Calculated properties

ordered Mg0.25Zn2.75Ni2Ge (No. 44) was studied in r2SCAN+rVV10, where its crystallographic density Dx equals 8.03 g/cm³, its energy above the convex hull of competing phases equals 20 meV/atom, its E_coh per atom equals 3.39 eV per atom and its DOS at EF equals 0.32 per eV per atom.